Calculated properties

Compound & Symmetry & Case & Functional & Remark & Seebeck coefficient at 600 K and a carrier concentration of 1e+18 cm⁻³ [μV K⁻¹] & Seebeck coefficient at 600 K and a carrier concentration of 1e+19 cm⁻³ [μV K⁻¹] & Seebeck coefficient at 600 K and a carrier concentration of 1e+20 cm⁻³ [μV K⁻¹] & Seebeck coefficient at 600 K and a carrier concentration of 1e+21 cm⁻³ [μV K⁻¹] \\
\hline
K2ZnTe2 & Ibam & electrons & HSE06 + spin-orbit coupling & - & -595 & -397 & -208 & -87 \\
Zn$_{2}$SiTe$_{4}$ & I$\bar{4}$2m, tetragonal & electrons & HSE06 + spin-orbit coupling & - & -521 & -326 & -156 & -77 \\
Tl2HgSnSe4 & I-42m & holes & r2SCAN + spin-orbit coupling & The undoped crystal's own electrons and holes change the coefficient by 10 μV/K or more up to 10¹⁹ per cm³ at 900 K, and the second set's often at heavier doping and lower temperature too. Those values hang on the gap, and on giving electrons and holes the same relaxation time. r2SCAN usually makes a gap too narrow. HSE06 gives these bands a gap of 0.91 eV & 508 & 314 & 136 & 35 \\
LiErO$_{2}$ (lithium erbium oxide) & P2$_{1}$/c, monoclinic & holes & r2SCAN + spin-orbit coupling & - & 808 & 610 & 411 & 212 \\